Simulation summary

SnBaAs [P21/m, monoclinic] was studied in HSE06, where its volume equals 32.6 Å³ per atom. hexagonal BaAgSb(0001) grown on monoclinic tantalum pentoxide (100) was studied in r²SCAN+rVV10, where its work of separation equals 0.64 J/m², its shortest distance across equals 2.72 Å and its interface dipole equals -2.89 eV. Within r2SCAN, TiV4W3 [P4/mmm] (remark: metallic, and in good metals electrons carry most of the heat) is found to have a bulk over shear modulus of 3.81, a longitudinal sound speed of 5.03 km/s, a transverse sound speed of 2.22 km/s, a mean sound speed of 2.50 km/s, a Debye temperature of 305 K and a minimum lattice thermal conductivity of 0.88 W/(m K). cubic cesium auride (110) on top of orthorhombic AlInN2(100) [wurtzite (11-20)] was studied in r²SCAN+rVV10 with HSE06 band edges, where its valence offset (film less substrate) equals 0.659 eV and its conduction offset (film less substrate) equals -0.786 eV.